Computed values

Q: What does r2SCAN+rVV10 give for W(110) on ReB₂(101̄0)?
A: The interfacial separation is 1.90 Å.